Computed values

r2SCAN+rVV10 predicts that MgPuO$_2$(OH)$_4$·2H$_2$O in P1 has a conventional cell volume (Z = 1) of 147.1 Å³.
r2SCAN predicts that Li$_2$Sr$_2$Nb$_4$O$_{13}$ in I4/mmm has a unit cell volume (Z = 2) of 530.0 Å³.